Calculated properties

formula	space group	case	theory	remark	result	experiment
ZrNiIn2	Cmcm	-	r²SCAN	-	resistivity times mean free path along worst axis 37.8 ×10⁻¹⁶ Ω m²	-
Y3Pd3Ga2	Cmcm	-	r²SCAN	-	interband ε2 (3 eV) 7.7; interband ε2 (5 eV) 6.1	-
face-centered cubic Pd(100)/tetragonal NbAs(001)	-	-	r2SCAN+rVV10	-	shortest distance across 2.42 Å	-
melt-quenched amorphous S0.48As0.4Sb0.12	-	-	a learned potential	-	density 3.567 g/cm³; number density 35.825 atoms/nm³; mean coordination 2.536	-
Ba2CuGa	R3m	-	r2SCAN+rVV10	-	bulk modulus 15 GPa	-
PbCd3SSe3	Pmm2	neutral Pb antisite on the S site, 32-atom host supercell	r2SCAN+rVV10	-	calculated widest gap near the Fermi level 0.866 eV; calculated gap between filled and empty levels 0.866 eV	-
Pt2RhS6	C2/m	-	r2SCAN+rVV10	-	mean Bader charge (Pt) 0.52 e; mean Bader charge (Rh) 0.63 e; mean Bader charge (S) -0.28 e	-
In3N2As	P3m1	Ge substituting for As (site 2 of 2), 1 in 6	PBEsol	doubtful: the moment doesn't fit the electron count, so bands are partly filled on this k-mesh	net spin moment of the cell 0.625 μB; largest spin moment on one atom 0.076 μB	-
Pb(OH)Cl	C2/m	electron carriers	HSE06 + SOC	-	Seebeck coefficient at 600 K (doping 1e+18 per cm³) -559 μV/K; Seebeck coefficient at 600 K (doping 1e+19 per cm³) -362 μV/K; Seebeck coefficient at 600 K (doping 1e+20 per cm³) -174 μV/K; Seebeck coefficient at 600 K (doping 1e+21 per cm³) -39 μV/K	-
C6H8CuIN2	P21/c	-	r2SCAN+rVV10	-	bulk modulus 20 GPa	-
ZnSnAsP	Cc	-	r²SCAN	no self-trapped carrier was found	hole self-trapping energy 0.00 eV	-
La3RhIr	C2/m	-	r²SCAN	-	wavelength (dip in reflectance) 540 nm; reflectance (dip in reflectance) 44 %	-
LaPd6Al4	P-6m2	-	r²SCAN	-	wavelength (dip in reflectance) 560 nm; reflectance (dip in reflectance) 48 %	-
SnZnSSe	P3m1	under biaxial strain of +1% in the (0001) plane	DD-RSH-CAM	-	calculated smallest direct gap 1.649 eV	-
UAs2	P4/nmm	-	vdW-DF-cx	in its own antiferromagnetic order	net moment 0.00 μB/atom	-
BiNiO3	P21/m	-	r²SCAN	-	Neel temperature 305 K; mean field temperature 417 K; Curie Weiss temperature -392 K; magnon bandwidth 126 meV; fastest magnon speed 45 km/s	BiNiO3 (P-1): Néel temperature = 300 K (onset of weak spin-canted moment); BiNiO3 (perovskite, P-1): Curie-Weiss temperature = -262 K
BaGa2Bi2	I4/mmm	-	r2SCAN+rVV10	-	quadrupole coupling size (Ga) 30.2 MHz; highest NQR line (Ga) 15.1 MHz; field gradient Vzz (Bi) -56.0 ×10²¹ V/m²; field gradient's asymmetry (Bi) 0.00; quadrupole coupling size (Bi) 572 MHz; highest NQR line (Bi) 95.3 MHz	-
LiEu4B3N6	Im-3m	-	r²SCAN	-	states at the Fermi level 0.10 per eV per atom	-
La6WO12	R-3	-	r²SCAN	-	highest phonon frequency 761 cm-1; mean phonon frequency 286 cm-1; Debye temperature of the mean phonon frequency 549 K; widest phonon gap 121 cm-1; zero point energy 53.3 meV/atom; isochoric specific heat at 298 K 0.326 J/(g K)	-
Ima2 Ca2Al2O5(010) on Pna21 LiB3O5(100)	-	-	r2SCAN+rVV10 with HSE06 band edges	-	valence offset (film less substrate) 1.42 eV; conduction offset (film less substrate) -1.71 eV	-
Ba2IrO3	Immm	-	Eliashberg theory (on r2SCAN's linear response, with PBEsol's spin-orbit correction)	-	Sommerfeld coefficient γ in r2SCAN, with any correction for spin-orbit coupling 4.97 mJ/(mol K²); superconducting temperature by anisotropic Eliashberg theory in r2SCAN, with any correction for spin-orbit coupling 0.0 K; electron-phonon coupling λ 0.11; superconducting temperature by isotropic Eliashberg theory in r2SCAN, with any correction for spin-orbit coupling 0.0 K; product of λ and the phonons' mean square energy in r2SCAN, with any correction for spin-orbit coupling 149 meV²; logarithmic mean energy of the phonons that couple 20.8 meV	-
Sc2InAl2	P4/mbm	-	r²SCAN	-	field gradient Vzz (Sc) 3.70 ×10²¹ V/m²; field gradient's asymmetry (Sc) 0.24; quadrupole coupling size (Sc) 19.7 MHz; highest NQR line (Sc) 4.19 MHz; field gradient Vzz (In) 2.98 ×10²¹ V/m²; field gradient's asymmetry (In) 0.00	-
Li2O	P63/mmc	-	r²SCAN	-	energy of formation -1.79 eV/atom	Li2O (fluorite type, Fm-3m): formation enthalpy = -142.4 kcal/mol (298 K)
BaCuBi	P63/mmc	-	r2SCAN+rVV10	-	energy of formation -0.68 eV/atom	-
CaGeWO6	P-31c	-	r²SCAN	-	rms displacement along one axis at 0 K (Ca) 0.050 Å; rms displacement along one axis at 0 K (Ge) 0.037 Å; rms displacement along one axis at 0 K (W) 0.031 Å; rms displacement along one axis at 0 K (O) 0.055 Å	-
NaSrHfSbO6	F-43m	-	r2SCAN shifted to the HSE06 gap	-	onset of direct absorption at 10 per μm 6.71 eV; direct absorption at 589 nm 0.00 per μm; efficiency of an ideal solar cell 0.5 μm thick by direct absorption 0.0 %	-
double perovskite Ba2MnMoO6	-	-	r2SCAN+U	-	electron density of states mass 4.0 m_e; effective density of conduction states at 300 K 2e+20 per cm³; distance to the next conduction band of its spin 0.23 eV; hole mass 6.1 m_e; hole density of states mass 12 m_e; effective density of valence states at 300 K 9.9e+20 per cm³	-
PuMoB4(010) surface	Pbam	outermost layer 2 B, subsurface Pu	r²SCAN	-	work function 3.84 eV	-
BaPd2Si2	C2/c	-	r²SCAN	-	mean interband ε2 from 800 to 2500 nm 26	-
MgCu5	R32	-	r²SCAN	-	electrons per atom (filled shells, Cu 3d) 9.8; band centre from the Fermi level (filled shells, Cu 3d) -3.07 eV	-
As4TeO13	Imma	-	r²SCAN	-	density 3.41 g/cm³; energy above competing phases 98 meV/atom; cohesive energy 3.83 eV/atom	-
CuBeGaSe3	Cm	-	r²SCAN	-	bulk modulus 72 GPa	-